First-principles data

PN2 [Pa-3]
functional: PBE
volume of the unit cell (12 atoms): 107.5 Å³
volume per atom: 8.960 Å³

SiGe [P6_3mc]
functional: PET-OMat-S (machine-learned potential)
conventional cell volume (8 atoms): 175.7 Å³

Ga4TeSeS2 [Pm]
functional: PBEsol
unit cell volume (8 atoms): 204.8 Å³
volume per atom: 25.60 Å³

Pr2HoTaN4 [C2/c]
functional: PBEsol
conventional cell volume: 451.2 Å³
number of formula units Z: 4

Ag2In3Sn3 [C222]
functional: PBEsol
unit-cell volume (16 atoms): 372.8 Å³
volume per atom: 23.30 Å³

LiCaTlSn [F-43m]
functional: HSE06
unit cell volume (Z = 4): 410.0 Å³

chalcopyrite BeSiN2 [I-42d]
functional: r2SCAN
conventional cell volume (16 atoms): 133.5 Å³

4H-germanium
functional: r2SCAN
unit-cell volume: 183.0 Å³
number of atoms in the cell: 8

BaMg2N2 [P-3m1]
functional: PBE
conventional cell volume: 80.20 Å³
number of atoms in the cell: 5

antifluorite dilithium telluride [Fm-3m]
functional: PET-OMAD-S (machine-learned potential)
cell volume V (12 atoms): 268.0 Å³
volume per atom: 22.33 Å³

kagome LuMn6Sn6 [P6/mmm]
functional: PET-OMat-S (machine-learned potential)
volume of the conventional unit cell (Z = 1): 230.9 Å³
volume per atom: 17.76 Å³

SrSc2O2 [P4/nmm]
functional: r2SCAN
unit cell volume (60 atoms): 1212 Å³